DFT results

## LaAuSb<sub>2</sub> (P4/nmm)
DFT-LDA results
volume of the conventional unit cell (8 atoms): 197.7 Å³

## YCuMg5 (P4/mmm)
DFT (PBEsol) results
unit cell volume (Z = 1): 156.9 Å³

## Ba2Sr2Sb2O (I4/mmm)
SevenNet-l3i5 (machine-learned potential) results
unit-cell volume: 471.7 Å³
number of formula units Z: 2

## Mg<sub>5</sub>HgO<sub>6</sub> (P4/mmm)
r2SCAN meta-GGA results
unit cell volume (12 atoms): 126.5 Å³

## Pb<sub>3</sub>S<sub>2</sub>BrCl (Cm)
DFT-LDA results
volume of the conventional unit cell: 404.2 Å³
number of formula units Z: 2
volume per atom: 28.87 Å³

## CaZnSn (P63mc)
r2SCAN meta-GGA results
unit cell volume (Z = 2): 141.4 Å³
volume per atom: 23.57 Å³

## tetragonal BaNi<sub>2</sub>As<sub>2</sub> (I4/mmm)
PET-OMat-S (machine-learned potential) results
unit cell volume (10 atoms): 203.2 Å³

## Ag<sub>4</sub>LaY (F-43m)
DFT-LDA results
volume of the unit cell (24 atoms): 494.9 Å³
volume per atom: 20.62 Å³

## Cs<sub>2</sub>KHgH<sub>4</sub>F (I4/mcm)
r2SCAN meta-GGA results
unit cell volume (Z = 4): 803.2 Å³
volume per atom: 22.31 Å³

## TiPTe<sub>3</sub> (R-3)
PBE+D3(BJ) results
volume of the unit cell (hexagonal axes): 779.6 Å³
number of atoms in the cell: 30

## double perovskite Cs<sub>2</sub>NaScF<sub>6</sub>
revPBE results
volume of the conventional unit cell: 763.5 Å³
number of formula units Z: 4

## CaF2-type PtAl<sub>2</sub>
DFT (PBEsol) results
unit cell volume: 204.9 Å³
number of atoms in the cell: 12

## Pb<sub>4</sub>Al<sub>2</sub>TaNbO<sub>12</sub> (I4/mmm)
SevenNet-l3i5 (machine-learned potential) results
unit-cell volume: 505.6 Å³
number of formula units Z: 2

## In (Cmce)
DFT (PBE) results
volume of the conventional unit cell: 245.8 Å³
number of atoms in the cell: 8

## WMoSTe<sub>3</sub> (Pm)
PET-OMat-S+D3(BJ) (machine-learned potential) results
volume of the unit cell: 137.1 Å³
number of formula units Z: 1

## YScAlN<sub>3</sub> (P3m1)
PET-OMAD-S (machine-learned potential) results
volume of the unit cell (6 atoms): 67.25 Å³

## Ta<sub>4</sub>SiC<sub>3</sub> (P6<sub>3</sub>/mmc)
DFT (PBE) results
cell volume V (16 atoms): 200.5 Å³

## cubic BaTiO3 (Pm-3m)
HSE06 hybrid DFT results
volume of the conventional unit cell: 62.90 Å³
number of formula units Z: 1
volume per atom: 12.58 Å³

## Cd2SbNbAs4 (Pmm2, no. 25)
DFT (PBEsol) results
cell volume V: 221.1 Å³
number of atoms in the cell: 8
volume per atom: 27.63 Å³

## BiAuS2 (R-3m)
r2SCAN meta-GGA results
unit cell volume (hexagonal axes): 343.2 Å³
number of formula units Z: 3

## LiGa3N3H (P3m1)
HSE06 hybrid DFT results
unit cell volume: 87.12 Å³
number of atoms in the cell: 8
volume per atom: 10.89 Å³

## ScTaO4 (P-4m2)
DFT (PBE) results
cell volume: 64.74 Å³
number of formula units Z: 1

## TaW<sub>3</sub>O<sub>8</sub> (Pmmm)
PET-OMAD-S (machine-learned potential) results
volume of the conventional unit cell: 133.8 Å³
number of atoms in the cell: 12

## Zr3Ru2Si4 (C2/m)
r2SCAN meta-GGA results
conventional cell volume: 295.7 Å³
number of formula units Z: 2

## NaMg<sub>5</sub>Ni<sub>2</sub>O<sub>8</sub> (R-3m)
r2SCAN+U results
cell volume V (hexagonal axes, Z = 3): 454.1 Å³
volume per atom: 9.460 Å³

## Cs<sub>2</sub>SrRuO<sub>6</sub> (Fm-3m)
DFT (PBEsol) results
conventional cell volume: 652.7 Å³
number of atoms in the cell: 40
volume per atom: 16.32 Å³

## CSi7 (R3)
CHGNet 0.3.0 (machine-learned potential) results
cell volume V (hexagonal axes, Z = 3): 385.4 Å³

## BaPtN (P4<sub>2</sub>/mmc)
DFT (PBEsol) results
unit cell volume: 122.3 Å³
number of atoms in the cell: 6

## W6PdIr (Pm-3)
vdW-DF-C09 results
unit-cell volume: 124.1 Å³
number of formula units Z: 1

## LuCu<sub>4</sub>Al<sub>8</sub> (I4/mmm)
r2SCAN meta-GGA results
volume of the unit cell (26 atoms): 384.0 Å³
volume per atom: 14.77 Å³

## IrCu2Ag (P4/nmm)
r2SCAN meta-GGA results
cell volume V: 650.9 Å³
number of formula units Z: 12

## Sr2NbTiO6 (I4/m)
SevenNet-l3i5 (machine-learned potential) results
cell volume V (Z = 2): 258.1 Å³